First-principles data

formula & space group & method & result \\
\hline
rhombohedral Y₂SiI & No. 166 & r2SCAN & conventional cell volume (hexagonal axes) 343.8 Å³; number of formula units Z 3; volume per atom 28.65 Å³ \\
orthorhombic Li₂InBS₄ & No. 42 & PBEsol & conventional cell volume (32 atoms) 583.2 Å³; volume per atom 18.23 Å³ \\
rhombohedral ordered MoSn₀.₅Si₀.₅ & No. 160 & PET-OMat-S (machine-learned potential) & conventional cell volume (hexagonal axes) 203.0 Å³; number of atoms in the cell 12 \\
rhombohedral HfZr₂TiO₈ & No. 160 & SevenNet-0 (machine-learned potential) & conventional cell volume (hexagonal axes) 388.1 Å³; number of formula units Z 3 \\
RbSbS3 & P21 & HSEsol & conventional cell volume 291.6 Å³; number of atoms in the cell 10 \\
HfPd6Al & P4/mmm & r2SCAN & conventional cell volume (Z = 1) 121.2 Å³ \\
NpVF6 & Fm-3m & r2SCAN+U & conventional cell volume 608.0 Å³; number of atoms in the cell 32 \\
BaRhZn2 & R3m & LDA & conventional cell volume (hexagonal axes, Z = 3) 265.3 Å³ \\
orthorhombic Re₂B & No. 70 & r2SCAN & conventional cell volume 551.5 Å³; number of atoms in the cell 48 \\
rhombohedral PbSi₄C₅ & No. 160 & GFN1-xTB (tight binding) & conventional cell volume (hexagonal axes, Z = 3) 369.7 Å³ \\
cubic NiS (nickel(II) sulfide) & No. 225 & CHGNet 0.3.0 (machine-learned potential) & conventional cell volume 105.1 Å³; number of formula units Z 4 \\
monoclinic Sc₅InN₆ & No. 12 & SevenNet-0 (machine-learned potential) & conventional cell volume (24 atoms) 280.8 Å³; volume per atom 11.70 Å³ \\
Mn3FeZn12 & Im-3m & MACE-MPA-0 (machine-learned potential) & conventional cell volume 446.5 Å³; number of atoms in the cell 32; volume per atom 13.95 Å³ \\
rhombohedral Li₂HfBr₆ & No. 148 & r2SCAN & conventional cell volume (hexagonal axes) 757.1 Å³; number of atoms in the cell 27 \\
tetragonal ordered TaNi₂Al₁.₅Ga₁.₅ & No. 139 & BEEF-vdW & conventional cell volume 329.8 Å³; number of atoms in the cell 24; volume per atom 13.74 Å³ \\
rhombohedral Hf₅Si & No. 155 & vdW-DF2 & conventional cell volume (hexagonal axes, Z = 3) 390.2 Å³ \\